Calculated properties

Crystal  Symmetry  System  Functional  Result
Ni3Rh3Pt2  Pmmm  -  r2SCAN  ⟨V_Bader⟩(Ni) 10.2 Å^3; ⟨V_Bader⟩(Rh) 14.0 Å^3; ⟨V_Bader⟩(Pt) 16.4 Å^3
CH₄P₂Te  P2₁2₁2, #18  at 0.5 gigapascals  HSE06+D3  calculated energy gap 0.98 eV
ZnVO₃  P1̄, #2  -  r2SCAN+U  average on-site plus induced spin moment μs per V 1 μ_B
C₁₄H₄₀N₁₂O₁₂Pt₂  P1̄, #2  -  r2SCAN+rVV10  energy above the ground-state hull 324 meV atom⁻¹; atomization energy per atom 4.11 eV per atom; ρ 2.41 g/cm3; SOC-corrected formation energy -0.295 eV per atom